Computed values

r2SCAN meta-GGA predicts that Ir<sub>3</sub>Si<sub>2</sub> [#62] has a total spin moment of 0.00 μB per formula unit.
r2SCAN+rVV10 predicts that InGaS<sub>2</sub> [#15] has a total spin moment of 0.00 μB per formula unit.